tetragonal NbSiP (P4/nmm) by DFT (r2SCAN) → bulk modulus K 174 GPa
tetragonal Ir$_3$Zn (I4/mmm), Cd dopant on a Zn site ($\mathrm{Cd_{Zn}}$), 1 in every 8 substituted by PET-OMAD-S (machine-learned potential) → ΔE$_{sub}$ 1.31 eV
CaPbN2 (I-42d) by DFT-PBEsol → lowest optical-branch frequency at the BZ center (negative for an imaginary mode) 122.0 cm⁻¹
hexagonal Ni$_2$Ge (11-20) surface (P6$_3$/mmc), Ni$_2$Ge-terminated, with Ni$_2$Ge beneath by DFT (r2SCAN) → average surface stress (f$_{xx}$ + f$_{yy}$)/2 (positive in tension) 4.6 N/m
tetragonal ErZnAsO (P4/nmm) by DFT (r2SCAN) → u$_{rms}$,∥c(Er, 298 K) 0.082 Å, rms thermal displacement of Er atoms normal to the c axis at 298 K 0.076 Å, u$_{rms}$,∥c(Zn, 298 K) 0.122 Å, rms thermal displacement of Zn atoms normal to the c axis at 298 K 0.099 Å, u$_{rms}$,∥c(As, 298 K) 0.090 Å, rms thermal displacement of As atoms normal to the c axis at 298 K 0.097 Å
tetragonal Pt$_5$AlP (P4/mmm), electrons in the conduction band by HSE06 + SOC → maximum power factor per unit relaxation time (PF/τ) at 300 K 0.19 ×10¹⁰ W/(m K² s), maximum power factor per unit relaxation time (PF/τ) at 600 K 1.0 ×10¹⁰ W/(m K² s), maximum power factor per unit relaxation time (PF/τ) at 900 K 2.6 ×10¹⁰ W/(m K² s)
amorphous Ta84Hf16 oxide by r2SCAN+rVV10 (remark: a learned potential made the glass) → ⟨Z*⟩ of Hf 5.30 e, ⟨Z*⟩ of O -2.52 e, ⟨Z*⟩ of Ta 6.23 e
modified spinel Mg$_2$SiO$_4$, external pressure of 5 GPa by DFT (r2SCAN) → absorption edge at α = 10 μm⁻¹ 7.427 eV, R(589 nm) 6.355 %, refractive index at a wavelength of 589 nm 1.674, k at 589 nm 0.000, refractive index at a wavelength of 193 nm 1.900, k at 193 nm 0.060; vs measured: Mg2SiO4 (beta, Imma) at ambient pressure: refractive index 1.702 (mean index of birefringent phase)
cubic KF (Fm-3m), +0.8% equibiaxial strain in (111) by DD-RSH-CAM → computed E$_g$ 12.44 eV; vs measured: unstrained KF (rocksalt, Fm-3m): band gap 10.9 eV (80 K, direct, Γ15(3/2)-Γ1 interband threshold, optical absorption)
monoclinic Zn$_2$MoO$_5$ (C2) by DFT (r2SCAN) → crystallographic density D$_x$ 5.24 g/cm^3, energy relative to competing phases 135 meV per atom, cohesive energy of the solid 4.61 eV atom⁻¹
Ti4NbCo (C2/m) by DFT (r2SCAN) → maximum ρλ over the transport axes 19.0 ×10⁻¹⁶ Ω m², current spin polarization -10 %
monoclinic Y$_5$Cu$_2$ (C2/c) by DFT (r2SCAN) → atomic volume 26.7 Å^3/atom
monoclinic C$_3$H$_7$N$_3$O$_4$S (P2$_1$/c) by r2SCAN+rVV10 → electron effective mass m* 3.90 m0
TaB$_2$ (10-11)/HfSi (110) junction by r2SCAN+rVV10 → work per unit area to separate the interface into two free surfaces 2.71 J m⁻², minimum interfacial distance 2.17 Å, contact potential difference Φ(TaB$_2$) − Φ(HfSi) 0.73 eV
tetragonal Ni$_5$Cu$_2$Zn (I4/mmm) by DFT (r2SCAN) → maximum ρλ over the transport axes 11.6 ×10⁻¹⁶ Ω m², current spin polarization 37 %
trigonal InSiO$_3$ (P-31m), N dopant on an O site ($\mathrm{N_{O}}$) by hybrid DFT (HSE06) → trap level E$_t$ − E$_v$ (0/−) 2.03 eV, trap depth E$_c$ − E$_t$ (0/−) 2.32 eV
monoclinic MgV$_8$O$_{20}$ (001) surface (Pm), O-terminated, with O beneath by r2SCAN+rVV10 → vacuum work function 6.92 eV
orthorhombic CrF$_3$ (Pnma) by r2SCAN+U shifted to the HSE06 gap → n$_∞$ 1.58, electronic dielectric constant 2.50, refractive index at a wavelength of 589 nm 1.60, long-wavelength birefringence 0.007, birefringence value (Δn) at λ = 589 nm 0.008, Abbe number V$_d$ 52; vs measured: CrF3 (R-3c): refractive index 1.568 (at 589 nm, middle principal value)
tetragonal Ca$_5$Ag$_4$Zn (P4/mmm) by DFT (r2SCAN) → electronic DOS at the Fermi energy 0.81 per eV per atom
BeO (11-20)/YPtSb (110) junction by r2SCAN+rVV10 → work per unit area to separate the interface into two free surfaces 0.64 J m⁻², minimum interfacial distance 2.54 Å, interface dipole barrier -0.33 eV
monoclinic ZrNF (P2$_1$/c) by DFT (r2SCAN) → heat capacity per unit mass at constant volume and 298 K 0.467 J/(g K)
monoclinic ZrO$_2$ (P2$_1$/c), Sr-Ti pair ($\mathrm{Sr_{Zr}}$–$\mathrm{Ti_{Zr}}$) by DFT (r2SCAN) (remark: the host may rearrange around Sr_Zr–Ti_Zr(0); the host may rearrange around Sr_Zr(0)) → binding energy E$_b$ for $\mathrm{Sr_{Zr}}^{×}$ + $\mathrm{Ti_{Zr}}^{×}$ ⇌ ($\mathrm{Sr_{Zr}}$-$\mathrm{Ti_{Zr}}$)$^{×}$ (> 0 is attractive) 0.74 eV
monoclinic SrAl$_2$O$_4$ (P2$_1$) by DFT (r2SCAN) → Fröhlich α (electrons) 2.89, polaronic binding energy of a conduction electron 153 meV, polaron mass for electrons 0.79 m0, valence-band Fröhlich constant 9.58, mean energy of the longitudinal polar phonons 51 meV
AgZnF5 (C2/c) by DFT (r2SCAN) → hole effective mass at 3° from the c axis 1.0 m0, m*$_h$,b 1.7 m0, m$_h$ at 3° to the (100) plane normal 7.9 m0
tetragonal MgAg$_6$Sn$_2$ (P4$_2$/mnm) by DFT (r2SCAN) → energy width ΔE of the hyperbolic window 0.00 eV, mean interband ε″ (800–2500 nm) 51
monoclinic Ca$_2$GaGe (P2$_1$/m) by DFT (r2SCAN) → single-crystal elastic constant C44 43.4 GPa, single-crystal elastic constant C55 29.2 GPa, single-crystal elastic constant C66 39.9 GPa, single-crystal elastic constant C15 -4.6 GPa, single-crystal elastic constant C25 0.3 GPa, single-crystal elastic constant C35 2.0 GPa
YOF, H migration by the interstitial mechanism, rhombohedral, charge -1 by RPA+ on r2SCAN's orbitals (remark: this method missed its lab check) → three-dimensional diffusion barrier 1.31 eV
hexagonal NaPt$_2$Se$_3$ (P6$_3$mc) by DFT (r2SCAN) → shear modulus G 16.7 GPa, elastic modulus (E) 43.6 GPa, Poisson's ratio ν 0.30, crystallographic density D$_x$ 7.84 g/cm^3, bulk modulus 31.1 GPa, universal anisotropy index (5G_V/G$_R$ + K$_V$/K$_R$ − 6) 2.4
tetragonal Cr$_2$Tl (I4/mmm) by mBEEF → DOS within ~0.2 eV of E$_F$ 0.708 states/eV per atom, ⟨v$_F$⟩ 3.926 10⁵ m/s
monoclinic Ba$_4$LaPd$_3$O$_{12}$ (C2/m) by hybrid DFT (HSE06) → computed band gap in one spin channel 3.52 eV
rhombohedral ScIr$_3$Si$_7$ (R-3c), p-type conduction by r2SCAN + SOC (remark: The undoped crystal's own electrons and holes change the coefficient by 10 μV/K or more up to 10²⁰ per cm³ at 300 K, up to 10²⁰ at 600 K and up to 10²⁰ at 900 K, and the second set's often at heavier doping and lower temperature too. Those values, of which some even have their sign reversed, hang on the overlap, and on giving electrons and holes the same relaxation time. HSE06 gives these bands no gap) → maximum power factor per unit relaxation time (PF/τ) at 300 K 2.0 ×10¹⁰ W/(m K² s), maximum power factor per unit relaxation time (PF/τ) at 600 K 6.7 ×10¹⁰ W/(m K² s), maximum power factor per unit relaxation time (PF/τ) at 900 K 13 ×10¹⁰ W/(m K² s)
tetragonal CuMg$_2$GaS$_4$ (I-42m), N dopant on a S site ($\mathrm{N_{S}}$), in the growth environment that most promotes this defect by r2SCAN with HSE06 band edges (remark: further charges may be stable) → charge-state 0 formation energy (E$_F$ at the VB maximum) 2.39 eV, charge-state -1 formation energy (E$_F$ at the VB maximum) 3.43 eV